Simulation summary

Q: What does r2SCAN+rVV10 give for Sn₂TlCsF₆ [Amm2, #38]?
A: The volume of the unit cell is 405.4 Å³, the number of atoms in the cell is 20 and the volume per atom is 20.27 Å³.

Q: What does r2SCAN give for antiperovskite InNi₃N?
A: The unit cell volume (Z = 1) is 56.50 Å³.

Task: estimate the PBE+U result for Sr2LaVO6 [I4/m].
Answer: conventional cell volume (Z = 2) 292.0 Å³ and volume per atom 14.60 Å³

Task: estimate the r2SCAN+U result for Fe₂OF₃ [Amm2, #38].
Answer: cell volume V 139.2 Å³ and number of formula units Z 2

Q: What does r2SCAN give for Sr2MoRhO6 [R-3]?
A: The unit cell volume (hexagonal axes) is 374.7 Å³, the number of atoms in the cell is 30 and the volume per atom is 12.49 Å³.

Task: estimate the HSE12 result for orthorhombic PdSi.
Answer: volume of the unit cell (8 atoms) 116.4 Å³

Q: What does MACE-MPA-0 (machine-learned potential) give for CoNiGeSi [P21]?
A: The cell volume V (8 atoms) is 93.91 Å³.

Task: estimate the PBE result for CrB-type ScSi [Cmcm, #63].
Answer: unit cell volume 145.2 Å³ and number of atoms in the cell 8

Q: What does r2SCAN give for RhAcAsN [P4/nmm, #129]?
A: The conventional cell volume is 145.0 Å³ and the number of formula units Z is 2.

Q: What does PBEsol give for Mg₄STe₃ [R3m, #160]?
A: The volume of the conventional unit cell (hexagonal axes) is 729.7 Å³, the number of formula units Z is 3 and the volume per atom is 30.41 Å³.

Q: What does r2SCAN give for V₂PbO₆ [P3̄1m, #162]?
A: The unit-cell volume (Z = 1) is 114.1 Å³.

Q: What does rev-vdW-DF2 give for RuVSi [F4̄3m, #216]?
A: The volume of the unit cell (12 atoms) is 186.2 Å³ and the volume per atom is 15.52 Å³.

Q: What does r2SCAN give for Li2BeCl4 [Fd-3m]?
A: The conventional cell volume (56 atoms) is 987.3 Å³.

Q: What does r2SCAN give for In₂CuNaSe₂Te₂ [C2, #5]?
A: The unit cell volume is 485.4 Å³, the number of atoms in the cell is 16 and the volume per atom is 30.34 Å³.

Task: estimate the PET-OMAD-S+D3(BJ) (machine-learned potential) result for anatase TiO₂.
Answer: volume of the unit cell 133.5 Å³ and number of atoms in the cell 12

Q: What does MACE-MPA-0 (machine-learned potential) give for Ni₈Ru [I4/mmm, #139]?
A: The volume of the unit cell is 203.9 Å³, the number of atoms in the cell is 18 and the volume per atom is 11.33 Å³.

Q: What does PBEsol give for Pd4SiGe3 [Pm]?
A: The volume of the unit cell (8 atoms) is 124.1 Å³.

Task: estimate the PW91 result for L12 FeNi₃ [Pm3̄m, #221].
Answer: conventional cell volume 44.45 Å³, number of formula units Z 1 and volume per atom 11.11 Å³

Task: estimate the HSE06+D3 result for YSbBr₆ [C2, #5].
Answer: unit cell volume 528.8 Å³ and number of atoms in the cell 16

Task: estimate the PBE result for Cu₉Co₃Dy₂Si₇ [P6̄, #174].
Answer: unit cell volume 285.0 Å³, number of formula units Z 1 and volume per atom 13.57 Å³

Task: estimate the PBEsol result for TiSi₄C₅ [P3m1, #156].
Answer: unit cell volume 108.3 Å³, number of atoms in the cell 10 and volume per atom 10.83 Å³

Task: estimate the r2SCAN result for BeOs₄ReW₂B₂ [P4/mbm, #127].
Answer: conventional cell volume 242.2 Å³ and number of atoms in the cell 20

Q: What does r2SCAN give for fluorite-type CuAl₂?
A: The unit cell volume is 189.3 Å³ and the number of formula units Z is 4.

Task: estimate the r2SCAN result for GaNi₄Zr₄Ge₂P [I4̄2m, #121].
Answer: cell volume V 395.5 Å³, number of atoms in the cell 24 and volume per atom 16.48 Å³